Simulation summary

triclinic FePt<sub>2</sub>Sn<sub>4</sub> (P-1), Ru<sub>Fe</sub> center, site fraction 1/4; HSE06; D(E) averaged from about 0.4 eV below to about 0.4 eV above E<sub>F</sub> 0.251 states/eV per atom; spin polarization near the Fermi level -1.83 %; total magnetic moment per cell 2.991 μB; maximum site-projected spin moment 3.223 μB
monoclinic Cl<sub>6</sub>CoKSc (C2); r2SCAN+U+rVV10; saturation magnetization 0.15 T
rhombohedral Fe<sub>8</sub>GeHf<sub>3</sub> (R3m); r2SCAN; intraband plasma frequency 2.30 eV; root-mean-square Fermi velocity 2.80 ×10⁵ m/s; ρλ 28.0 ×10⁻¹⁶ Ω m²; ω<sub>p</sub>,min 2.24 eV; max. plasma freq. 2.41 eV; ρ × λ (best axis) 26.0 ×10⁻¹⁶ Ω m²
tetragonal Pt<sub>3</sub>RuSi<sub>4</sub>U<sub>2</sub> (P-4m2); r2SCAN; U 6d PDOS at E<sub>F</sub> (states/eV/U atom) 0.28; U 5f PDOS at E<sub>F</sub> (states/eV/U atom) 0.78; Ru 4d PDOS at E<sub>F</sub> (states/eV/Ru atom) 0.23; Pt 5d PDOS at E<sub>F</sub> (states/eV/Pt atom) 0.078; Si 3p PDOS at E<sub>F</sub> (states/eV/Si atom) 0.099